First-principles data

| Formula | Functional | Remark | Result |
|---|---|---|---|
| Cu(001) on Zr-ended CaZrO3(010) (orthorhombic perovskite structure) | r2SCAN+rVV10 with HSE06 band edges | - | n-type Schottky barrier height 2.21 eV |
| Sc3Si5/InGaAs2(001) interface | r2SCAN with HSE06 band edges | this method failed a lab check: a barrier's change between two contacts on one III–V crystal; this method failed a lab check: a barrier's change between two nitrides or other such compounds on Si or Ge | n-type Schottky barrier height -0.23 eV; p-type Schottky barrier height 0.75 eV |
| cubic ZrIr3(100)/cubic YN(100) | r2SCAN+rVV10 with HSE06 band edges | this method failed a lab check: a barrier's change between two metals on one substrate | n-type Schottky barrier height 0.318 eV; p-type Schottky barrier height 0.747 eV |
| Rh2Si/Si(111) interface, with H segregated at the interface | r2SCAN with HSE06 band edges | this method failed its lab check | n-type Schottky barrier height 0.71 eV; p-type Schottky barrier height 0.41 eV |
| hexagonal Hf(10-10)/hexagonal LiO(10-10), lattice match 2 | r2SCAN+rVV10 with HSE06 band edges | this method failed a lab check: a barrier's change between two metals on one substrate | n-type Schottky barrier height 0.894 eV; p-type Schottky barrier height 3.47 eV |
| β-Mo2N(001)/cubic ZrO2(111) | r2SCAN+rVV10 with HSE06 band edges | this method failed a lab check: a barrier's change between two metals on one substrate | n-type Schottky barrier height 1.05 eV; p-type Schottky barrier height 3.94 eV |
| orthorhombic Ir2Si(100)/hexagonal Si3N4(10-10) | r2SCAN+rVV10 with HSE06 band edges | this method failed a lab check: a barrier's change between two metals on one substrate | n-type Schottky barrier height 4.05 eV; p-type Schottky barrier height 1.74 eV |
| Ni(001) bonded to Nb2O5(110) (B-type pentoxide structure) | r2SCAN+rVV10 with HSE06 band edges | - | n-type Schottky barrier height 0.71 eV |